Calculated properties

Q: What does r²SCAN give for antiperovskite Gd3AlC?
A: The 50 K vibrational entropy is 29.0 J/(mol K), the 100 K vibrational entropy is 74.0 J/(mol K), the 200 K vibrational entropy is 140.0 J/(mol K), the 298 K vibrational entropy is 184.5 J/(mol K), the 600 K vibrational entropy is 268.0 J/(mol K) and the 1000 K vibrational entropy is 331.0 J/(mol K).

Q: What does r²SCAN give for Sr3Ga2Si4 (space group C2/m)?
A: The distance to the convex hull is 76 meV per atom, the cohesive energy per atom is 3.74 eV atom⁻¹, the density of states at the Fermi energy is 0.10 per eV per atom, the Sommerfeld parameter γ from the bare DOS at EF is 2.16 mJ/(mol K²) and the volumetric mass density is 4.03 g/cm^3.

Task: estimate the r2SCAN+rVV10 result for Cs3Pa2Se5F2 (space group I4/mmm).
Answer: distance to the convex hull 34 meV per atom, cohesive energy per atom 4.74 eV atom⁻¹, density of states at the Fermi energy 0.93 per eV per atom, Sommerfeld parameter γ from the bare DOS at EF 26.3 mJ/(mol K²), volumetric mass density 5.31 g/cm^3 and formation energy per atom including spin-orbit coupling -2.132 eV atom⁻¹

Q: What does PBEsol+DMFT give for CoNi4Al5 (space group P3m1) (-3.6% biaxial strain in the (0001) plane)?
A: The electronic specific-heat coefficient γ is 20.70 mJ/(mol K²).